Calculations on Sr2Ni4Mg5Zn in Cmmm with GGA-PBEsol (remark: doubtful: the cell and its end members may not have kept one structure) yield a mixing energy relative to SrNi2Zn3 and SrNi2Mg3 in the P6/mmm structure of -1.516 meV per atom.